PBE predicts that MnCoSb2 in P-3m1 has a μ₀H_K within GGA-PBE of -6.0 T, a dimensionless magnetic hardness κ from DFT-PBE of 0.00, an upper bound on the energy product (PBE) of 0 kJ/m³ and a PBE magnetic polarization μ_0M of 0.63 T.